First-principles data

CoAsS(010)/ZnAs2(100) interface
functional: r²SCAN+rVV10 with HSE06 band edges
band offset VBM(CoAsS) − VBM(ZnAs2): -0.77 eV
band offset CBM(CoAsS) − CBM(ZnAs2): 0.13 eV

ZnO(10-10)/triclinic HfZrO4(101) [baddeleyite (-101)] interface
functional: r²SCAN+rVV10 with HSE06 band edges
band offset VBM(ZnO) − VBM(HfZrO4): 0.266 eV
band offset CBM(ZnO) − CBM(HfZrO4): -2.58 eV

PdS2(001)/MnSe(100) interface
functional: r²SCAN+rVV10 with HSE06 band edges
band offset VBM(PdS2) − VBM(MnSe): -0.50 eV
band offset CBM(PdS2) − CBM(MnSe): -1.79 eV

SrTa2O6(100)/trigonal Si3N4(10-10) interface
functional: r²SCAN+rVV10 with HSE06 band edges
band offset VBM(SrTa2O6) − VBM(Si3N4): -2.11 eV
band offset CBM(SrTa2O6) − CBM(Si3N4): -3.45 eV